Computed values

* Sc2AsSe (space group P63/mmc): the RPA on the rivals' mixture (on r²SCAN's orbitals) RPA energy relative to competing phases -9 meV atom⁻¹